r²SCAN+U run on Cs2KMnF6 (I4/mmm) (remark: without LO-TO splitting) finished: ω_max(Γ) = 544 1/cm
r²SCAN run on ZrSnO4 (Pc) finished: LTC in the direction of easiest heat flow at 300 K from the phonon Boltzmann equation at the r2SCAN level = 8.94 W/(m K)
r²SCAN run on UNiC2 (P4/nmm) finished: ρλ along the worst axis = 77.8 ×10⁻¹⁶ Ω m², degree of transport spin polarisation = -11 %
r²SCAN run on La2Sn (Pnma) finished: DOS at the Fermi level (SOC included) = 0.74 per eV per atom
r²SCAN + spin-orbit coupling run on HoAl3(BO3)4 (R32), holes (remark: The holes are so heavy that they may hop rather than move in bands, which the calculation assumes) finished: Seebeck coefficient at 300 K and a carrier concentration of 1e+18 cm⁻³ = 808 μV/K, Seebeck coefficient at 300 K and a carrier concentration of 1e+19 cm⁻³ = 610 μV/K, Seebeck coefficient at 300 K and a carrier concentration of 1e+20 cm⁻³ = 411 μV/K, Seebeck coefficient at 300 K and a carrier concentration of 1e+21 cm⁻³ = 210 μV/K
HSE06 run on Cd8SSeTe6 (R3m), neutral Cd_i defect, 48-atom host supercell finished: theoretical largest energy gap near the Fermi level = 0.428 eV, theoretical energy gap between occupied and unoccupied states = 0.424 eV
r²SCAN+rVV10 run on ScGeTe3 (P21/m) finished: DOS at the Fermi level (SOC included) = 0.51 per eV per atom
MACE-MPA-0 (machine-learned potential) run on Pb2SiO4 (I4/mmm) (remark: doubtful: the cell is unstable against strain in DFT) finished: VRH shear modulus G = 25.75 GPa, VRH-averaged elastic modulus E = 69.62 GPa, C11 = 143.2 GPa, C12 = 78.45 GPa, C13 = 49.07 GPa, C33 = 93.75 GPa